{"compound": "Ca1 Co1", "space_group": "R3̄m, rhombohedral", "method": "r²SCAN+rVV10", "monolayer thickness excluding van der Waals radii [angstrom]": 3.83, "relaxation strain of the exfoliated layer [%]": 1.9, "basal spacing of the crystal [angstrom]": 7.66, "min. interlayer contact length [angstrom]": 4.25}
{"compound": "Nb1 S4 Ti1", "space_group": "P2/m, monoclinic", "method": "r²SCAN+rVV10", "monolayer thickness excluding van der Waals radii [angstrom]": 2.98, "relaxation strain of the exfoliated layer [%]": 0.0, "basal spacing of the crystal [angstrom]": 6.00, "min. interlayer contact length [angstrom]": 3.60}
{"compound": "Ni2 Sr2 Zn1", "space_group": "R3̄m, rhombohedral", "method": "r²SCAN+rVV10", "monolayer thickness excluding van der Waals radii [angstrom]": 4.80, "relaxation strain of the exfoliated layer [%]": 0.5, "basal spacing of the crystal [angstrom]": 8.97, "min. interlayer contact length [angstrom]": 4.06}
{"compound": "CdIn2F4", "space_group": "I4/mmm", "method": "r²SCAN+rVV10", "monolayer thickness excluding van der Waals radii [angstrom]": 5.60, "relaxation strain of the exfoliated layer [%]": -0.6, "basal spacing of the crystal [angstrom]": 7.68, "min. interlayer contact length [angstrom]": 3.47}